According to r2SCAN meta-GGA, B1 Ba2 Cl1 O3 [P-3m1] has a heat of formation of -3.05 eV/atom. According to r2SCAN meta-GGA, the (201) face of Nd2 Sc1 Si2 [P4/mbm] has a surface formation energy of 1.25 J m-2. According to r2SCAN meta-GGA, Ag1 F5 Rb1 Y1 [C2/c] has a number of electrons in occupied 2p states per F atom of 5.7 and a DOS-weighted average of E − E_VBM over occupied F 2p states of -3.37 eV. At the r2SCAN meta-GGA level, TiRuAl [Amm2] (-1.5% uniaxial strain along [001]) shows a distance from titanium to the furthest atom in its first coordination sphere of 3.145 Å and an average strain perpendicular to the loading direction of 0.487 %. At the r2SCAN meta-GGA level, B6 Ho2 Ru1 [Pbam] shows a plasma frequency ω_p of 1.66 eV, a root-mean-square Fermi velocity of 3.60 ×10⁵ m/s, a ρλ of 69.3 ×10⁻¹⁶ Ω m², a minimum plasma frequency of 1.21 eV, a maximum plasma frequency of 1.87 eV and a resistivity × MFP along the best axis of 56.8 ×10⁻¹⁶ Ω m². According to DD-RSH-CAM, a fluorine monovacancy in Ag1 Al1 F6 Zn1 [P-31c] has a transition level (+1/-1) above E_v of 6.27 eV and a transition level (+1/-1) below E_c of 2.42 eV. According to HSE06+SOC, holes in Ga2 Mg1 S2 Se2 [R-3m] has a maximum power factor divided by relaxation time at 300 K of 11 ×10¹⁰ W/(m K² s), a maximum power factor divided by relaxation time at 600 K of 25 ×10¹⁰ W/(m K² s) and a maximum power factor divided by relaxation time at 900 K of 39 ×10¹⁰ W/(m K² s). At the r2SCAN+U+rVV10 level, MnFeCl4 [C2/m] shows a first-order pressure coefficient of the electronic gap of -51.4 meV/GPa, a computed hydrostatic deformation potential of the gap (dE_g/dlnV) of 1.11 eV, a computed logarithmic volume derivative of the minimum direct bandgap of 0.96 eV, a d ln μ/d ln V of the magnetic moment μ of 0.01 and a modulus of hydrostatic compression of 21.5 GPa.